Calculated properties

## trigonal Au2Cd3 [P-3m1, trigonal]
G0W0@r2SCAN results
τ_e at 2 eV (G₀W₀): 16.1 fs
inelastic mean free path (IMFP) of 2 eV electrons from G₀W₀: 17.7 nm
inelastic mean free path (IMFP) of 5 eV electrons from G₀W₀: 4.06 nm
hot-hole lifetime at 2 eV (G0W0): 9.4 fs
G0W0 hole inelastic mean free path at 2 eV: 9.9 nm

## hexagonal HfBeSi [P6_3/mmc, hexagonal]
G0W0@r2SCAN results
τ_e at 2 eV (G₀W₀): 21.2 fs
inelastic mean free path (IMFP) of 2 eV electrons from G₀W₀: 14.8 nm
inelastic mean free path (IMFP) of 5 eV electrons from G₀W₀: 1.9 nm
hot-hole lifetime at 2 eV (G0W0): 18.4 fs
G0W0 hole inelastic mean free path at 2 eV: 8.3 nm

## Zr4TcZn3 [P4/mmm]
G0W0@r2SCAN results
τ_e at 2 eV (G₀W₀): 6.9 fs
inelastic mean free path (IMFP) of 2 eV electrons from G₀W₀: 2.0 nm
inelastic mean free path (IMFP) of 5 eV electrons from G₀W₀: 0.5 nm
hot-hole lifetime at 2 eV (G0W0): 5.2 fs
G0W0 hole inelastic mean free path at 2 eV: 1.3 nm

## InZr4N3 [P63/mmc]
G0W0@r2SCAN results
τ_e at 2 eV (G₀W₀): 7.8 fs
inelastic mean free path (IMFP) of 2 eV electrons from G₀W₀: 3.6 nm
inelastic mean free path (IMFP) of 5 eV electrons from G₀W₀: 0.5 nm
hot-hole lifetime at 2 eV (G0W0): 6.9 fs
G0W0 hole inelastic mean free path at 2 eV: 3.1 nm

## orthorhombic Sc3HfN4 [Cmmm, orthorhombic], start: r²SCAN
G0W0@r2SCAN results
τ_e at 2 eV (G₀W₀): 6.6 fs
inelastic mean free path (IMFP) of 2 eV electrons from G₀W₀: 5.3 nm
inelastic mean free path (IMFP) of 5 eV electrons from G₀W₀: 0.8 nm

## HgCd2 [I4/mmm]
G0W0@r2SCAN results
τ_e at 2 eV (G₀W₀): 15.3 fs
inelastic mean free path (IMFP) of 2 eV electrons from G₀W₀: 23.0 nm
inelastic mean free path (IMFP) of 5 eV electrons from G₀W₀: 5.1 nm
hot-hole lifetime at 2 eV (G0W0): 10.8 fs
G0W0 hole inelastic mean free path at 2 eV: 13.2 nm